First-principles data

* Sc2Te in No. 139: BEEF-vdW density of states within about 0.2 eV of the Fermi level 1.004 states/eV per atom, shear modulus (Hill average) 30.98 GPa, Young's modulus (Hill average) 80.70 GPa, elastic constant C11 97.61 GPa, elastic constant C12 55.16 GPa, elastic constant C13 46.92 GPa
* KCl5 in Cm: r2SCAN+rVV10 hole mass (at 2° from a) 1.4 m_e, hole mass (along b) 2.2 m_e, hole mass (at 2° from the normal to the ab plane) 9.0 m_e
* HfNb3Si2C6 in P3m1: rSCAN density of states within about 0.4 eV of the Fermi level 0.369 states/eV per atom
* BiCdO2Br in No. 11: r2SCAN+rVV10 shifted to the HSE06 gap refractive index at long wavelengths 2.16, electronic permittivity 4.68, refractive index at 589 nm 2.24, birefringence at long wavelengths 0.083, birefringence at 589 nm 0.092, Abbe number 21
* YCrO4 in No. 88: r2SCAN+U shear modulus 62 GPa, Young's modulus 164 GPa
* BaCd2SbAs in No. 156: HSE06 calculated least direct gap 0.27 eV, calculated band gap with spin-orbit coupling 0.06 eV, calculated least direct gap with spin-orbit coupling 0.06 eV
* Ruddlesden-Popper Ca3Ti2O7: r²SCAN percent change of axes for 1 percent of volume (a) 0.23, percent change of axes for 1 percent of volume (b) 0.34, percent change of axes for 1 percent of volume (c) 0.43
* TlSr2MnCl8 in No. 10: r2SCAN+U+rVV10 shifted to the HSE06 gap refractive index at long wavelengths 1.84, electronic permittivity 3.37, refractive index at 589 nm 1.93, birefringence at long wavelengths 0.108, birefringence at 589 nm 0.312, onset of direct absorption at 1 per μm 1.07 eV